Computed values

When NbNi₃ (P6₃/mmc) is calculated with r2SCAN, the volume of the unit cell is 96.25 Å³, the number of atoms in the cell is 8 and the volume per atom is 12.03 Å³. We ran PET-OMat-S (machine-learned potential) on Mn2Al (I4/mcm) (remark: not the ground state) and found that its unit cell volume (12 atoms) is 156.2 Å³. We ran PET-OMAD-S (machine-learned potential) on Zn₇S₆Te (Imm2) and found that its cell volume V is 568.7 Å³, its number of formula units Z is 2 and its volume per atom is 20.31 Å³. When SrCu2F6 (C2/m) is calculated with r2SCAN, the conventional cell volume (Z = 2) is 261.2 Å³ and the volume per atom is 14.51 Å³. We ran rVV10 on Ba₄Ge₃S₉Cl₂ (P6₃) and found that its conventional cell volume (36 atoms) is 1020 Å³ and its volume per atom is 28.34 Å³. When InAgO (Cmme) is calculated with PBEsol, the unit cell volume (12 atoms) is 215.9 Å³. We ran LDA on CuRhAl₂ (P4/mmm) and found that its unit cell volume (Z = 1) is 50.84 Å³. When Ba₂PtPdPb₄ (Amm2) is calculated with MACE-MPA-0 (machine-learned potential), the unit cell volume (Z = 2) is 472.9 Å³. We ran PBEsol on VNb₂ (I4/mmm) and found that its unit cell volume (6 atoms) is 95.99 Å³. We ran r2SCAN on InAl2N3 (Cmc21) and found that its unit cell volume (Z = 4) is 284.9 Å³. When Pd₂Se₃ (Pmmn) is calculated with r²SCAN+rVV10, the volume of the unit cell is 236.8 Å³ and the number of atoms in the cell is 10. When Sr₃Pa₂PuAs₆ (C2/m) is calculated with r²SCAN+rVV10, the cell volume V is 667.2 Å³, the number of formula units Z is 2 and the volume per atom is 27.80 Å³. We ran r²SCAN+rVV10 on CoSiTe₄ (P2/m) and found that its unit cell volume is 149.9 Å³ and its number of formula units Z is 1. We ran PBE+D3 on Eu₃S₄ (I4̄3d) and found that its unit cell volume (28 atoms) is 602.8 Å³. When Ga₅InN₆ (R3) is calculated with MACE-MPA-0+D3(BJ) (machine-learned potential), the unit cell volume (hexagonal axes) is 432.4 Å³ and the number of atoms in the cell is 36. We ran PET-OMat-S (machine-learned potential) on WMo₃Ni₂Pt₂ (Pmm2) and found that its volume of the unit cell is 115.4 Å³ and its number of formula units Z is 1. When SnGe (Iba2) is calculated with PBEsol, the unit cell volume (16 atoms) is 412.4 Å³. We ran HSE06 on Ba₄Bi₂O (I4mm) and found that its unit-cell volume (14 atoms) is 527.9 Å³ and its volume per atom is 37.71 Å³. We ran MACE-MPA-0 (machine-learned potential) on Y₆NiSi₂ (P6̄2m) and found that its unit-cell volume (Z = 1) is 220.3 Å³. We ran SevenNet-0 (machine-learned potential) on MnCo₃Ga₂ (Cmmm) and found that its unit cell volume (12 atoms) is 141.4 Å³. We ran PBE on MgNd2Ni2 (P4/mbm) and found that its unit cell volume is 217.7 Å³ and its number of atoms in the cell is 10. When Zn₇S₄TeSe₂ (Cm) is calculated with Stillinger-Weber (force field), the volume of the conventional unit cell is 618.6 Å³ and the number of atoms in the cell is 28. We ran PBEsol on La₂CuAsS₅ (Ima2) and found that its cell volume V (Z = 4) is 722.0 Å³. We ran r²SCAN+U on Ba3BiMnF5 (P4/nmm) and found that its unit-cell volume (Z = 2) is 446.4 Å³ and its volume per atom is 22.32 Å³. We ran r2SCAN on BeMnS₂ (I4̄2d) and found that its unit-cell volume (Z = 4) is 281.0 Å³. We ran PBE on Li10Mn2O7 (C2) and found that its unit cell volume (Z = 2) is 362.5 Å³. We ran PBEsol on Ga₂AlSbAs₂ (Imm2) and found that its unit cell volume (Z = 2) is 297.1 Å³. We ran optPBE-vdW on Zr₃TiV₂C₆ (P3m1) and found that its cell volume V (12 atoms) is 135.9 Å³. When HgCdSeTe (R3m) is calculated with Stillinger-Weber (force field), the unit-cell volume (hexagonal axes) is 368.1 Å³ and the number of atoms in the cell is 12. When Sr3Ti2PbO9 (P4/mmm) is calculated with SevenNet-l3i5 (machine-learned potential), the unit cell volume is 200.5 Å³, the number of formula units Z is 1 and the volume per atom is 13.37 Å³. We ran TM on HfNb₂N (P4/nmm) and found that its unit cell volume is 119.3 Å³ and its number of formula units Z is 2. We ran PET-OMat-S+D3(BJ) (machine-learned potential) on Hg₄TeSe₂S (P4̄2m) and found that its unit cell volume is 239.8 Å³ and its number of formula units Z is 1.